According to r2SCAN, Au2ZnGa8 in C2/m has a Re(ε) at 633 nm of -20 and an Im(ε) at 633 nm of 34.
According to PBEsol, SrZn2O3 in Immm has an electron band mass of 0.26 m_e.
According to r2SCAN+rVV10, IrVSe4 in Cm has a calculated single-layer band gap of 0.39 eV, a calculated minimum direct band gap of the monolayer of 0.46 eV and a calculated monolayer bandgap with SOC of 0.29 eV.
According to HSE06+D3, Mg2H2O3 in P-3m1 has a calculated minimum direct band gap of 5.828 eV.
According to B3LYP, hexagonal yttrium indate in P63cm has a calculated minimum direct energy gap of 4.10 eV.
At the r2SCAN with the coupling to phonons level, ScNb4B6P2 in P-6m2 (spin-orbit: if heavy) shows a Sommerfeld constant from r2SCAN with any spin-orbit coupling correction included of 9.59 mJ/(mol K²).
At the r2SCAN+SOC level, electron carriers in alpha-quartz-type gallium(III) arsenate shows a S (600 K, doping 1e+18 cm⁻³) of -475 uV/K, a S (600 K, doping 1e+19 cm⁻³) of -280 uV/K and a S (600 K, doping 1e+20 cm⁻³) of -112 uV/K.
At the PET-OMAD-S (machine-learned potential) level, TiCu5 in F-43m (under uniaxial strain of +1.5% in the [110] direction) shows a volume per atom of 12.4 A^3/atom.
According to r2SCAN+U, Sr2CrVO6 in Fm-3m has a formation energy per atom of -2.87 eV/atom.
According to r2SCAN+SOC, SrYAgTe2S in Cmcm (remark: The undoped crystal's own electrons and holes change the coefficient by 10 μV/K or more up to 10¹⁸ per cm³ at 900 K, and the second set's often at heavier doping and lower temperature too. Those values hang on the gap, and on giving electrons and holes the same relaxation time. r2SCAN usually makes a gap too narrow. HSE06 gives these bands a gap of 1.39 eV) has a thermoelectric power of the undoped crystal at 600 K with density-of-states scattering of -183 uV/K and a thermoelectric power of the undoped crystal at 900 K with density-of-states scattering of -183 uV/K.
According to r2SCAN+rVV10, Rb6CaTe4 in P63mc has a Vzz(Ca) of 0.33 ×10²¹ V/m², an asymmetry parameter η of the Ca EFG tensor of 0.00, an absolute value of the nuclear quadrupole coupling constant of calcium of 0.329 MHz and a highest NQR transition frequency for Ca of 0.071 MHz.
At the r2SCAN level, Sc6Cu5Al in Cmmm shows a n(Sc 3d) per atom summed over filled states of 1.9, a DOS-weighted average of E − EF over occupied Sc 3d states of -1.88 eV, a n(Cu 3d) per atom summed over filled states of 9.7, a DOS-weighted average of E − EF over occupied Cu 3d states of -3.34 eV, a n(Al 3p) per atom summed over filled states of 2.9 and a DOS-weighted average of E − EF over occupied Al 3p states of -2.26 eV.